La2CoAg (P2_1/m, monoclinic) | MACE-MPA-0 (machine-learned potential) | unit cell volume (Z = 2): 204.9 Å³
RbSr2AsI2 (P3, trigonal) | r2SCAN | unit cell volume: 3042 Å³ | number of atoms in the cell: 72
CsAu3Te2 (P-3m1) | HSE06 | conventional cell volume: 231.7 Å³ | number of formula units Z: 1
GeBi2SeTe3 (Imm2) | PBE | volume of the unit cell: 473.6 Å³ | number of formula units Z: 2